Simulation summary

We ran GGA-PBEsol on Cu2As [Fm-3m] (remark: doubtful: two programs disagree under PBEsol) and found that its linear CTE α_avg (300 K) is 15.89 ×10⁻⁶ K⁻¹ and its Grüneisen parameter at 300 K is 2.030.